We ran PET-OMAD-S (machine-learned potential) on BaIn6Sn2 (space group No. 123) (remark: doubtful: it relaxed to a cell whose proportions differ from the given one's by over 8%) and found that its cell volume V is 257.8 Å³ and its number of atoms in the cell is 9. We ran DFT-PBEsol on Ir (space group No. 166) and found that its cell volume V (hexagonal axes, 9 atoms) is 126.8 Å³ and its volume per atom is 14.09 Å³. When CuGaCl4 (space group P2/m) is calculated with r2SCAN+D3(BJ), the cell volume V (Z = 1) is 124.4 Å³. When NbPd2Zn3 (space group No. 99) is calculated with MACE-MPA-0 (machine-learned potential), the cell volume V (Z = 1) is 91.11 Å³. When Al2NP (space group R3m) is calculated with DFT (LDA), the cell volume V (hexagonal axes, 12 atoms) is 175.0 Å³ and the volume per atom is 14.59 Å³. We ran HSE06+D3 on IrPSe (space group No. 146) and found that its cell volume V (hexagonal axes, 36 atoms) is 567.0 Å³. We ran DFT-r2SCAN on As4Cd3Nb2 (space group No. 215) and found that its cell volume V (9 atoms) is 218.4 Å³. When MgNOSc (space group No. 123) is calculated with PET-OMAD-S (machine-learned potential), the cell volume V is 41.88 Å³, the number of atoms in the cell is 4 and the volume per atom is 10.47 Å³. When LaRuI (space group P-3m1) is calculated with vdW-DF-cx, the cell volume V is 184.5 Å³ and the number of formula units Z is 2. We ran DFT-r2SCAN on Al3Ca3Ge2Ir (space group No. 189) and found that its cell volume V is 181.0 Å³ and its number of atoms in the cell is 9. When AlTi2Zn (space group No. 123) is calculated with DFT-r2SCAN, the cell volume V (4 atoms) is 63.28 Å³. When CsK2Cu3As2 (space group R-3m) is calculated with PBEsol+D3, the cell volume V (hexagonal axes) is 583.4 Å³ and the number of formula units Z is 3. When LiMnO4P (space group No. 62) is calculated with r2SCAN+U, the cell volume V is 301.3 Å³, the number of formula units Z is 4 and the volume per atom is 10.76 Å³. When Y2SiSe (space group P4/mmm) is calculated with PET-OMat-S (machine-learned potential), the cell volume V (Z = 1) is 97.69 Å³. We ran PET-OMat-S (machine-learned potential) on Na4GaCl5 (space group C2/m) and found that its cell volume V is 485.7 Å³ and its number of atoms in the cell is 20. We ran PET-OMat-S (machine-learned potential) on O2Sn (space group No. 139) and found that its cell volume V is 719.4 Å³, its number of atoms in the cell is 24 and its volume per atom is 29.98 Å³. When As3Ca2PtZn2 (space group No. 194) is calculated with DFT-r2SCAN, the cell volume V (Z = 2) is 338.4 Å³ and the volume per atom is 21.15 Å³. When RhSn2Tb (space group No. 63) is calculated with DFT-PBE, the cell volume V is 355.7 Å³ and the number of formula units Z is 4. When Cs2S3 (space group Cmc21) is calculated with DFT-r2SCAN, the cell volume V (Z = 4) is 702.8 Å³. We ran r2SCANh on AlKS2 (space group No. 122) and found that its cell volume V (16 atoms) is 399.8 Å³. When C2GdKO6 (space group No. 15) is calculated with DFT-r2SCAN, the cell volume V (40 atoms) is 543.2 Å³. When Au2Cu (space group No. 164) is calculated with PW91, the cell volume V (Z = 1) is 49.21 Å³. We ran PET-MAD-S 1.6 (machine-learned potential) on Se6Sr3W (space group No. 12) and found that its cell volume V is 580.5 Å³, its number of formula units Z is 2 and its volume per atom is 29.02 Å³. When AsP5 (space group No. 8) is calculated with DFT (LDA) (remark: doubtful: it relaxed to a cell whose proportions differ from the given one's by over 8%), the cell volume V (Z = 2) is 218.9 Å³ and the volume per atom is 18.24 Å³.